We ran hybrid DFT (HSE06) on La2ZnSnO6 (P21/c) (carriers: holes) and found that its minimum effective mass of holes over all directions at the HSE06 level is 0.75 m_0, its largest principal hole effective mass (HSE06) is 4.04 m_0, its HSE06 density-of-states hole mass mdh is 2.01 m_0, its assured DOS mass md* for holes from HSE06 is 1.79 m_0, its hole Fermi surface complexity factor (HSE06) is 2 and its assured HSE06 complexity factor for holes is 1.8.